Calculated properties

Task: estimate the DFT (r2SCAN) result for LaCuSn$_2$ in Cmcm.
Answer: electrons per atom (filled shells, Sn 5s) 1.4, band centre from the Fermi level (filled shells, Sn 5s) -7.90 eV, electrons per atom (filled shells, Sn 5p) 2.9 and band centre from the Fermi level (filled shells, Sn 5p) -3.12 eV

Task: estimate the DFT (r2SCAN) result for Zr2Ir3Ga9 in Cmcm.
Answer: electrons per atom (filled shells, Ga 4p) 2.1 and band centre from the Fermi level (filled shells, Ga 4p) -4.78 eV

Task: estimate the DFT (r2SCAN) result for Na$_3$Bi$_2$NpS$_6$ in C2/m.
Answer: electrons per atom (filled shells, Bi 6s) 2.0, band centre from the valence band top (filled shells, Bi 6s) -10.79 eV, electrons per atom (filled shells, Bi 6p) 2.1, electrons per atom (filled shells, Np 6d) 1.9, electrons per atom (filled shells, Np 5f) 4.2 and band centre from the valence band top (filled shells, Np 5f) -0.32 eV

Q: What does DFT (r2SCAN) give for BaSiTeO$_6$ in P-31c?
A: The electrons per atom (filled shells, Te 5p) is 1.3, the band centre from the valence band top (filled shells, Te 5p) is -4.84 eV, the electrons per atom (filled shells, O 2p) is 5.1 and the band centre from the valence band top (filled shells, O 2p) is -2.03 eV.